First-principles data

With r2SCAN+U, we obtain for Sr2CuO2(CO3) (space group I4/m) a Vzz(Cu) of -7.69 ×10²¹ V/m², an electric field gradient asymmetry η at the copper nucleus of 0.01, a Cu quadrupolar coupling magnitude of 40.9 MHz, a frequency of the uppermost Cu NQR line of 20.5 MHz, a Vzz(C) of 3.26 ×10²¹ V/m² and an electric field gradient asymmetry η at the carbon nucleus of 0.01.
Calculations on the Ni-Pt-Bi compound NiPtBi2 (space group P-3m1) with HSEsol (remark: without LO-TO splitting) yield a highest optical phonon frequency at Γ of 217 cm^-1.
With DFT-HSE06, we obtain for Ti2ON2 (space group P1) a theoretical Eg of 2.03 eV.
With DFT-r2SCAN, we obtain for BaPt3As (space group Cmcm) a reflectance at 450 nm of 50 %, a reflectance at 550 nm of 46 %, a reflectance at 633 nm of 47 % and a reflectance at 650 nm of 48 %.
With r2SCAN+rVV10 with HSE06 band edges, we obtain for a barium aluminate (0001)/germanium monosulfide (100) stack a valence band offset (BaAl2O4 relative to GeS) of -3.78 eV and a conduction band offset (BaAl2O4 relative to GeS) of 0.165 eV.
Calculations on a film of Y5Si3(10-10) on body-centered cubic tungsten(110) with r2SCAN+rVV10 yield a work per unit area to separate the interface into two free surfaces of 4.00 J m-2, a minimum interfacial distance of 2.48 angstrom and a V_CPD of -0.650 eV.
Calculations on In3NP2 (space group P3m1) ((0001) biaxial strain, ε = +0.8%) with SevenNet-l3i5 (machine-learned potential) yield an average volume per atom of 22.6 Å³/atom.
Calculations on rubidium manganese scandium selenide (RbMnScSe3) (space group Cmcm) with r2SCAN+rVV10 yield an energy above the ground-state hull of 8 meV per atom, a cohesion energy of 4.34 eV per atom and a mass density of 4.42 g/cm^3.
Calculations on the (100) surface of MgZn2S3 (space group I-4m2) (5.8 Å film) with HSE06@PBE yield a theoretical smallest direct gap of 3.681 eV.
With DFT-r2SCAN, we obtain for K3BAs2 (space group C2/c) a G-modulus of 8 GPa and a Young's modulus of 21 GPa.
Calculations on strontium calcium gallium germanide (SrCaGaGe) (space group Amm2) with DFT-r2SCAN yield a shortest Ga–Ge distance of 2.61 angstrom, a shortest Ca–Ga distance of 3.20 angstrom and a shortest Sr–Ge distance of 3.24 angstrom.
With DFT-r2SCAN, we obtain for vanadium molybdenum silicide (VMo2Si) (space group Ama2) an elastic constant C44 of 163 GPa, an elastic constant C55 of 126 GPa and an elastic constant C66 of 128 GPa.
Calculations on uranium iron germanide (UFe2Ge2) (space group I4/mmm) with DFT-r2SCAN yield a mass density of 9.68 g/cm^3.
Calculations on Eu(OH)At (space group Pnma) with DFT-HSE06 yield a theoretical minimum vertical gap between the valence and conduction bands of 2.09 eV.
With DFT-HSE06, we obtain for potassium thallium molybdenum fluoride (KTl2MoF6) (space group Fm-3m) a theoretical Eg of 2.33 eV.
Calculations on the Ca-In-Bi compound Ca5In2Bi6 (space group Pbam) with r2SCAN+rVV10 yield a plasma frequency ωp of 1.72 eV, a √⟨v_F²⟩ of 4.51 ×10⁵ m/s, a product of resistivity and mean free path of 79.1 ×10⁻¹⁶ Ω m², a lowest plasma frequency ωp of 1.05 eV, an ωp,max of 2.08 eV and a ρλ along the most favorable axis of 61.3 ×10⁻¹⁶ Ω m².